DFT results

r2SCAN meta-GGA predicts that Ti$_6$SeO$_5$ [#189] has a unit cell volume of 130.6 Å³ and a number of formula units Z of 1.
r2SCAN meta-GGA predicts that HfTa$_3$Cr$_4$ [#123] has a unit cell volume of 119.8 Å³, a number of formula units Z of 1 and a volume per atom of 14.98 Å³.
r2SCAN+rVV10 predicts that CaAlOsO$_5$ [#15] has a cell volume V (32 atoms) of 382.4 Å³.
r2SCAN+rVV10 gives SrBeI4 [I41/amd] a cell volume V (Z = 4) of 938.6 Å³.
SevenNet-l3i5 (machine-learned potential) predicts that NiPtAl2 [P4/mmm] (remark: doubtful: it relaxed to a cell whose proportions differ from the given one's by over 8%) has a cell volume (4 atoms) of 53.93 Å³.
SevenNet-0 (machine-learned potential) predicts that ZrTa$_2$NiSi$_4$ [#6] has a cell volume (8 atoms) of 126.5 Å³.
r2SCAN meta-GGA gives CsNpSF$_2$ [#63] a cell volume (Z = 4) of 502.2 Å³.
r2SCANh gives Ba6BiB3S12 [P21/c] a conventional cell volume of 2287 Å³ and a number of atoms in the cell of 88.
rev-vdW-DF2 gives HfTiSe$_3$Te [#8] a unit cell volume of 294.2 Å³ and a number of atoms in the cell of 12.
r2SCAN+U gives K$_2$FeSiO$_4$ [#82] a conventional cell volume of 241.0 Å³, a number of formula units Z of 2 and a volume per atom of 15.06 Å³.
r2SCAN meta-GGA predicts that PtCu4Si [C2/m] has a unit cell volume of 147.5 Å³ and a number of formula units Z of 2.
PET-OMat-S (machine-learned potential) gives chromium(III) phosphide (CrP) [#109] a unit cell volume (Z = 4) of 98.22 Å³.
r2SCAN+rVV10 gives zinc-blende magnesium monosulfide a cell volume V of 180.1 Å³, a number of formula units Z of 4 and a volume per atom of 22.51 Å³.
HSE06 hybrid DFT predicts that MgY$_2$S$_3$ [#164] has a unit-cell volume (6 atoms) of 119.6 Å³.
r2SCAN meta-GGA gives Ti4C3Bi [R-3m] a volume of the unit cell (hexagonal axes, Z = 3) of 314.6 Å³.
rev-vdW-DF2 gives LiSn$_2$Si$_4$ [#38] a volume of the conventional unit cell of 293.2 Å³, a number of formula units Z of 2 and a volume per atom of 20.94 Å³.
MACE-MPA-0 (machine-learned potential) gives lithium iron dioxide (LiFeO$_2$) [#141] a unit cell volume of 153.5 Å³ and a number of formula units Z of 4.
DFT (PBE) predicts that elemental chromium (Cr) [#229] has a volume of the conventional unit cell (2 atoms) of 23.11 Å³.
HSE06 hybrid DFT predicts that V$_2$SiMoC$_4$ [#156] has a volume of the conventional unit cell of 90.02 Å³ and a number of formula units Z of 1.
revTPSS gives ScZr$_4$Pd$_5$Pt$_{10}$ [#83] a conventional cell volume (Z = 1) of 315.8 Å³.
r2SCAN meta-GGA gives CrV$_2$Te$_3$Se [#8] a unit-cell volume of 328.9 Å³, a number of atoms in the cell of 14 and a volume per atom of 23.49 Å³.
DFT (PBE) gives Zr3O4S2 [I4/mmm] a cell volume (18 atoms) of 233.6 Å³.
r2SCAN meta-GGA gives LiP$_5$ [#36] a volume of the conventional unit cell of 517.4 Å³, a number of formula units Z of 4 and a volume per atom of 21.56 Å³.
r2SCAN+rVV10 predicts that Be(N$_3$)Br [#14] has a conventional cell volume (20 atoms) of 321.8 Å³.
r2SCAN meta-GGA predicts that TiZr$_5$ [#12] has a conventional cell volume of 264.6 Å³ and a number of atoms in the cell of 12.
HSE06 hybrid DFT gives NaMgAu$_2$In$_2$ [#164] a unit cell volume (6 atoms) of 126.0 Å³.
DFT (PBEsol) predicts that Cd2AlGa3S8 [C2] has a cell volume of 619.0 Å³ and a number of formula units Z of 2.
PBEsol+D3(BJ) predicts that Li$_2$CaMgCl$_6$ [#146] has a unit cell volume (hexagonal axes, Z = 3) of 605.3 Å³ and a volume per atom of 20.18 Å³.
PET-MAD-S 1.6 (machine-learned potential) gives Ta$_3$VO$_{10}$ [#6] a unit-cell volume of 187.1 Å³ and a number of formula units Z of 1.
BEEF-vdW predicts that MoIrSi [#74] has a unit cell volume of 172.5 Å³ and a number of formula units Z of 4.
DFT-LDA gives B2Te3 [R-3c] a cell volume (hexagonal axes, 30 atoms) of 754.3 Å³ and a volume per atom of 25.14 Å³.
r2SCAN meta-GGA predicts that monoclinic lithium boronitride has a volume of the unit cell (Z = 4) of 222.5 Å³ and a volume per atom of 9.270 Å³.